First-principles data

According to r2SCAN, the (11-20) surface of Ti2Nb3Mo4 [P-3m1] has a r²SCAN adsorption energy of O of -2.679 eV.